Simulation summary

## zinc-blende AlP [F-43m]
GFN1-xTB (tight binding) results
unit cell volume: 172.0 Å³
number of formula units Z: 4

## Sc6Sb2PS3 [C2/m, No. 12]
r²SCAN results
cell volume V: 490.4 Å³
number of formula units Z: 2

## Cs4NiOF4 [P4/nmm, No. 129]
r²SCAN+U results
unit-cell volume (Z = 2): 453.2 Å³

## NbPd2 [Immm]
r²SCAN+rVV10 results
cell volume V (Z = 2): 92.46 Å³

## TiTaGe2Si2 [C2, No. 5]
SevenNet-0 (machine-learned potential) results
conventional cell volume: 185.2 Å³
number of atoms in the cell: 12

## samarium mononitride [Fm-3m, No. 225]
r²SCAN results
unit cell volume (8 atoms): 129.1 Å³

## MgCdZn2Te4 [R3m, No. 160]
PBEsol results
unit-cell volume (hexagonal axes): 737.9 Å³
number of formula units Z: 3

## Rb3SbSeTe3 [R3m, No. 160]
r²SCAN results
volume of the conventional unit cell (hexagonal axes, 24 atoms): 1011 Å³
volume per atom: 42.11 Å³

## PbSnSe2 [Pmm2, No. 25]
LDA results
volume of the unit cell (Z = 1): 106.7 Å³
volume per atom: 26.68 Å³

## ScSnSbO6 [P42nm]
r²SCAN results
unit cell volume: 214.2 Å³
number of atoms in the cell: 18

## ordered PtGe0.5Si0.5 [Pmma, No. 51]
SevenNet-l3i5 (machine-learned potential) results
cell volume (8 atoms): 123.9 Å³
volume per atom: 15.48 Å³

## HfZrSiS2 [P4/nmm]
r²SCAN results
unit cell volume: 173.6 Å³
number of formula units Z: 2

## InAl5P2Bi4 [Cm]
PET-MAD-S 1.6 (machine-learned potential) results
volume of the unit cell: 691.7 Å³
number of formula units Z: 2

## molybdenum [Fm-3m, No. 225]
AM05 results
unit cell volume: 61.97 Å³
number of atoms in the cell: 4

## Cs2GeBrI5 [I4mm]
PET-OMAD-S (machine-learned potential) results
unit cell volume: 703.5 Å³
number of atoms in the cell: 18
volume per atom: 39.08 Å³

## Cu2Ga2SSe3 [C2]
HSE06 results
unit cell volume (16 atoms): 340.9 Å³